Calculated properties

SevenNet-0 (machine-learned potential) run on KHF2 (space group R-3m) finished: cell volume V (hexagonal axes, Z = 3) = 214.4 Å³
AM05 run on TiVW2N4 (space group Amm2) finished: unit cell volume (16 atoms) = 150.6 Å³
r2SCAN run on La6Ti4TcSb6SiO36 (space group No. 143) finished: volume of the unit cell = 729.0 Å³, number of atoms in the cell = 54, volume per atom = 13.50 Å³
PBEsol run on W2CoPt (space group Pmm2) finished: unit-cell volume = 56.05 Å³, number of atoms in the cell = 4, volume per atom = 14.01 Å³
TPSS run on double perovskite Ba2ScTaO6 (space group No. 225) finished: volume of the conventional unit cell = 563.8 Å³, number of formula units Z = 4
r2SCAN run on Pd3AgZn (space group C2/m) finished: cell volume V (Z = 4) = 300.2 Å³
r2SCAN run on CuBe2GaS4 (space group No. 82) finished: volume of the unit cell = 261.4 Å³, number of atoms in the cell = 16
r2SCAN run on TiTaNb3 (space group No. 12) finished: volume of the unit cell (Z = 4) = 356.6 Å³